tetragonal Y5PdTe4 (I4/m) | r2SCAN+rVV10 | E above hull: 30 meV per atom | cohesion energy: 5.03 eV atom⁻¹ | total DOS at the Fermi energy: 0.61 per eV per atom | bare Sommerfeld coefficient: 14.3 mJ/(mol K²) | mass per unit volume: 6.22 g/cm³ | formation energy with SOC: -1.406 eV atom⁻¹
Y2ScHfN4 (P2/m) | r²SCAN | E above hull: 20 meV per atom | cohesion energy: 6.75 eV atom⁻¹ | total DOS at the Fermi energy: 0.14 per eV per atom | bare Sommerfeld coefficient: 2.72 mJ/(mol K²) | mass per unit volume: 7.36 g/cm³ | formation energy with SOC: -2.028 eV atom⁻¹
rhombohedral NiIr2Pd (R-3m) | r²SCAN | E above hull: 80 meV per atom | cohesion energy: 5.69 eV atom⁻¹ | total DOS at the Fermi energy: 1.06 per eV per atom | bare Sommerfeld coefficient: 10.04 mJ/(mol K²) | mass per unit volume: 16.81 g/cm³ | formation energy with SOC: 0.048 eV atom⁻¹
Pt3Se4 (R-3m) | r2SCAN+rVV10 | E above hull: 24 meV per atom | cohesion energy: 4.55 eV atom⁻¹ | total DOS at the Fermi energy: 0.31 per eV per atom | bare Sommerfeld coefficient: 5.11 mJ/(mol K²) | mass per unit volume: 10.7 g/cm³ | formation energy with SOC: -0.372 eV atom⁻¹
Ba2Ag6As5 (I4/mmm) | r²SCAN | E above hull: 36 meV per atom | cohesion energy: 3.18 eV atom⁻¹ | total DOS at the Fermi energy: 0.21 per eV per atom | bare Sommerfeld coefficient: 6.4 mJ/(mol K²) | mass per unit volume: 7.28 g/cm³
monoclinic Sc4Ni2In5 (P2/m) | r²SCAN | E above hull: 10 meV per atom | cohesion energy: 3.94 eV atom⁻¹ | total DOS at the Fermi energy: 0.55 per eV per atom | bare Sommerfeld coefficient: 14.2 mJ/(mol K²) | mass per unit volume: 6.48 g/cm³
Sr3Ag2Ge4 (C2/m) | r²SCAN | E above hull: 24 meV per atom | cohesion energy: 3.50 eV atom⁻¹ | total DOS at the Fermi energy: 0.43 per eV per atom | bare Sommerfeld coefficient: 9.18 mJ/(mol K²) | mass per unit volume: 5.54 g/cm³
Sn3As2Te6 (P-3) | r2SCAN+rVV10 | E above hull: 105 meV per atom | cohesion energy: 2.92 eV atom⁻¹ | total DOS at the Fermi energy: 0.07 per eV per atom | bare Sommerfeld coefficient: 1.9 mJ/(mol K²) | mass per unit volume: 5.82 g/cm³ | formation energy with SOC: -0.050 eV atom⁻¹
Pd15Cu4Ag (P4/mmm) | r²SCAN | E above hull: 3 meV per atom | cohesion energy: 4.05 eV atom⁻¹ | total DOS at the Fermi energy: 1.06 per eV per atom | bare Sommerfeld coefficient: 49.8 mJ/(mol K²) | mass per unit volume: 11.3 g/cm³
orthorhombic LiNiU2S5 (Cmc21) | r²SCAN | E above hull: 37 meV per atom | cohesion energy: 5.05 eV atom⁻¹ | total DOS at the Fermi energy: 0.40 per eV per atom | bare Sommerfeld coefficient: 8.46 mJ/(mol K²) | mass per unit volume: 6.84 g/cm³ | formation energy with SOC: -1.497 eV atom⁻¹
CaIrZnIn (C2/m) | r²SCAN | E above hull: 49 meV per atom | cohesion energy: 3.73 eV atom⁻¹ | total DOS at the Fermi energy: 0.51 per eV per atom | bare Sommerfeld coefficient: 4.84 mJ/(mol K²) | mass per unit volume: 8.19 g/cm³ | formation energy with SOC: -0.452 eV atom⁻¹
orthorhombic La6Pd2Al (Immm) | r²SCAN | E above hull: 32 meV per atom | cohesion energy: 4.40 eV atom⁻¹ | total DOS at the Fermi energy: 0.89 per eV per atom | bare Sommerfeld coefficient: 18.90 mJ/(mol K²) | mass per unit volume: 6.45 g/cm³
tetragonal Ru2PdAl3 (P4/mmm) | r²SCAN | E above hull: 37 meV per atom | cohesion energy: 5.42 eV atom⁻¹ | total DOS at the Fermi energy: 0.36 per eV per atom | bare Sommerfeld coefficient: 5.10 mJ/(mol K²) | mass per unit volume: 7.96 g/cm³
hexagonal ZrTi3In3 (P63/m) | r²SCAN | E above hull: 93 meV per atom | cohesion energy: 4.06 eV atom⁻¹ | total DOS at the Fermi energy: 0.62 per eV per atom | bare Sommerfeld coefficient: 10.29 mJ/(mol K²) | mass per unit volume: 6.87 g/cm³
trigonal Cs3AgCd2F9 (P-3m1) | r²SCAN | E above hull: 29 meV per atom | cohesion energy: 3.48 eV atom⁻¹ | total DOS at the Fermi energy: 0.19 per eV per atom | bare Sommerfeld coefficient: 6.9 mJ/(mol K²) | mass per unit volume: 5.61 g/cm³
Mg2TaAl5 (I4/mmm) | r²SCAN | E above hull: 96 meV per atom | cohesion energy: 3.76 eV atom⁻¹ | total DOS at the Fermi energy: 0.40 per eV per atom | bare Sommerfeld coefficient: 7.52 mJ/(mol K²) | mass per unit volume: 4.45 g/cm³ | formation energy with SOC: -0.095 eV atom⁻¹